Calculated properties

At the r2SCAN level, TiN2 in I4/mmm shows a maximum phonon frequency ω_max at the Gamma point (no NAC) of 2125 cm⁻¹, a wavenumber of the softest optical phonon of 169 cm⁻¹ and a r.m.s. frequency √⟨ω²⟩ of the vibrational modes of 611 cm⁻¹.